We ran r2SCAN on Fe2RhAl4 (space group P2/m) and found that its max. atomic-sphere spin moment m_s is 2.08 Bohr magnetons.

When RbLa(NH2)4 (space group C2/c) is calculated with r2SCAN, the mean Bader basin volume V_Bader of Rb is 28.9 Å^3, the mean Bader basin volume V_Bader of La is 20.6 Å^3, the mean Bader basin volume V_Bader of N is 20.6 Å^3 and the mean Bader basin volume V_Bader of H is 5.7 Å^3.